DFT results

According to r2SCAN meta-GGA, LaPtTl in P-62m has a hull distance of 0.0 meV per atom, an E_coh per atom of 4.83 eV/atom, a DOS at the Fermi level of 0.68 per eV per atom, a Sommerfeld constant without mass enhancement of 4.80 mJ/(mol K²), a theoretical density of 12.14 g cm⁻³ and a formation energy with SOC of -0.930 eV/atom. At the r2SCAN meta-GGA level, Ti2Zn2Sn in Cmmm shows a hull distance of 79 meV per atom, an E_coh per atom of 3.37 eV/atom, a DOS at the Fermi level of 0.40 per eV per atom, a Sommerfeld constant without mass enhancement of 4.75 mJ/(mol K²), a theoretical density of 6.93 g cm⁻³ and a formation energy with SOC of -0.257 eV/atom. According to r2SCAN meta-GGA, La2RuZn2 in C2/m has a hull distance of 53 meV per atom, an E_coh per atom of 3.76 eV/atom, a DOS at the Fermi level of 0.64 per eV per atom, a Sommerfeld constant without mass enhancement of 7.55 mJ/(mol K²) and a theoretical density of 7.17 g cm⁻³. According to r2SCAN meta-GGA, Hf3ZnN in C2/m has a hull distance of 75 meV per atom, an E_coh per atom of 5.97 eV/atom, a DOS at the Fermi level of 0.30 per eV per atom, a Sommerfeld constant without mass enhancement of 3.50 mJ/(mol K²), a theoretical density of 12.4 g cm⁻³ and a formation energy with SOC of -0.905 eV/atom.